Simulation summary

| formula | space group | theory | remark | result |
|---|---|---|---|---|
| V5Mo | Cmmm | DFT-HSE06 | - | unit-cell volume (Z = 2) 161.0 Å³ |
| CuZnGaO₃ | P3m1 | r²SCAN+D3(BJ) | - | volume of the unit cell 60.18 Å³; number of atoms in the cell 6; volume per atom 10.03 Å³ |
| vanadium metal | P6/mmm | DFT-r2SCAN | - | volume of the unit cell 40.30 Å³; number of atoms in the cell 3; volume per atom 13.43 Å³ |
| Cu5Co6Ga | Cmmm | HSEsol | doubtful: it relaxed to a cell whose proportions differ from the given one's by over 8% | conventional cell volume 280.5 Å³; number of formula units Z 2; volume per atom 11.69 Å³ |